{"compound": "Zr3GeSi2N8", "space_group": "Pm", "method": "PET-OMat-S (machine-learned potential)", "conventional cell volume (Z = 1) [Å³]": 199.0}
{"compound": "Pt7Co6Fe", "space_group": "C2/m", "method": "PET-OMat-S (machine-learned potential)", "conventional cell volume (Z = 2) [Å³]": 379.3}
{"compound": "V3TiC2P2", "space_group": "P3m1", "method": "r2SCAN", "conventional cell volume (Z = 1) [Å³]": 90.94, "volume per atom [Å³]": 11.37}
{"compound": "TaHf2LuO8", "space_group": "P2", "method": "r2SCAN", "conventional cell volume (Z = 1) [Å³]": 148.6, "volume per atom [Å³]": 12.38}